compound & space group & functional & result \\
\hline
Y2PdPtAu2Ag2 & C222 & DFT (PBEsol) & density 12.46 g/cm³; mean distance to the nearest neighbour 2.925 Å; lattice constant a 5.850 Å; lattice constant b 8.473 Å; lattice constant c 5.856 Å; mean distance from Pd to its 12 nearest neighbours 2.950 Å \\
HfTiP & Pnma & r2SCAN meta-GGA & density 8.87 g/cm³; energy above competing phases -75 meV/atom; cohesive energy 6.02 eV/atom; states at Fermi level 0.72 per eV per atom \\